Be2 H5 K1 (C2, monoclinic) was studied in DFT-r2SCAN, where its enthalpy of formation equals -0.24 eV atom⁻¹.

YScNpO6 (P-31c) was studied in r2SCAN+U, where its enthalpy of formation equals -3.48 eV atom⁻¹.

As3 Sc2 Zr1 (I4/mmm, tetragonal) was studied in DFT (LDA) (remark: doubtful: it includes the strain energy of another functional's geometry), where its enthalpy of formation equals -1.41 eV atom⁻¹.

Within DFT-PBEsol, Bi2 Cd1 Cs1 Mg1 Na1 (Pmm2, orthorhombic) is found to have an enthalpy of formation of -0.37 eV atom⁻¹.

Al5 Ga1 O9 (P3̄, trigonal) was studied in DFT-r2SCAN, where its enthalpy of formation equals -3.10 eV atom⁻¹.

As1 In1 Te1 Zn1 (R3m, rhombohedral) was studied in HSE06+D3, where its enthalpy of formation equals -0.39 eV atom⁻¹.

Within DFT-r2SCAN, Ca6 F1 O5 (C2/m, monoclinic) is found to have an enthalpy of formation of -3.10 eV atom⁻¹.

Within r2SCAN+rVV10, AuSiF6 (P-1) is found to have an enthalpy of formation of -2.47 eV atom⁻¹.

Mg3 Pb2 Pd4 (P3̄m1, trigonal) was studied in DFT-HSE06, where its enthalpy of formation equals -0.61 eV atom⁻¹.

Within DFT-r2SCAN, B4 Ce1 Rh4 (P4₂/nmc, tetragonal) is found to have an enthalpy of formation of -0.60 eV atom⁻¹.

Within DFT-r2SCAN, F5 Na1 Pb1 (C2/c, monoclinic) is found to have an enthalpy of formation of -2.37 eV atom⁻¹.

NiAgSn8 (C222) was studied in vdW-DF-cx (remark: doubtful: it includes the strain energy of another functional's geometry), where its enthalpy of formation equals -0.11 eV atom⁻¹.

Within r2SCAN+rVV10, C15H13Br2ClN2O3 (P-1) is found to have an enthalpy of formation of -0.17 eV atom⁻¹.

Within MACE-MPA-0 (machine-learned potential), half-Heusler TmPtSb is found to have an enthalpy of formation of -1.23 eV atom⁻¹.

kappa-phase Hf₉Mo₄Ni was studied in DFT-r2SCAN, where its enthalpy of formation equals -0.18 eV atom⁻¹.

I4 In1 Li2 Tl1 (P2/m, monoclinic) was studied in r2SCAN+rVV10, where its enthalpy of formation equals -1.16 eV atom⁻¹.

Measurements on MgTiO3 (R-3) find a formation enthalpy of -1573 kJ/mol (geikielite, rhombohedral, 298 K). Within r2SCAN+D3, geikielite (magnesium titanium trioxide) (R3̄, rhombohedral) is found to have an enthalpy of formation of -3.28 eV atom⁻¹.

In experiments on NiI2 (R-3m), the formation enthalpy is -22.4 kcal/mol (298 K). CdCl2-type nickelous iodide was studied in BEEF-vdW, with its ensemble's spread, where its enthalpy of formation equals -0.14 eV atom⁻¹.

Br2 Fr2 I1 K1 (C2/m, monoclinic) was studied in mBEEF (remark: doubtful: it includes the strain energy of another functional's geometry), where its enthalpy of formation equals -1.94 eV atom⁻¹.

Within PBE0, La2MgSnO6 (P21/c) is found to have an enthalpy of formation of -2.92 eV atom⁻¹.

ScO₂ (scandium dioxide) (P4₂/nmc, tetragonal) was studied in DFT-r2SCAN, where its enthalpy of formation equals -2.87 eV atom⁻¹.

Within DFT-PBEsol, Br2 Cl4 Rb2 Sn1 (I4/mmm, tetragonal) is found to have an enthalpy of formation of -1.49 eV atom⁻¹.

InAl2P2As (P3m1) was studied in DFT-HSE06, where its enthalpy of formation equals -0.53 eV atom⁻¹.

O7 P2 Pb1 Pd1 (Pnma, orthorhombic) was studied in DFT-r2SCAN, where its enthalpy of formation equals -1.91 eV atom⁻¹.